{"formula": "CsLi11B2P2(PO4)4", "sg": "Imm2", "xc": "r2SCAN+rVV10", "magnetic moment [μB per atom]": 0.00}
{"formula": "rhombohedral FeScF₆", "sg": "R3̄, no. 148", "xc": "r2SCAN+U", "remark": "without LO-TO splitting", "highest zone-center phonon [cm⁻¹]": 637}